First-principles data

Formula  Symmetry  Functional  Hill shear modulus [GPa]  Polycrystalline Young's modulus (Hill) [GPa]  Isotropic Poisson ratio (VRH)  Longitudinal wave velocity of the polycrystalline aggregate [km/s]  Transverse sound velocity vt of the polycrystalline aggregate [km/s]  θD from elastic constants [K]
CaYPtGa  Amm2  PET-OMAD-S (machine-learned potential)  21.86  58.97  0.349  3.621  1.745  206.1